Crystal; Space group; Functional; Volume of the conventional unit cell (hexagonal axes) [Å³]; Number of formula units Z; Volume per atom [Å³]
rhombohedral SrPdH6; R-3m, no. 166; MACE-MPA-0 (machine-learned potential); 249.4; 3; 10.39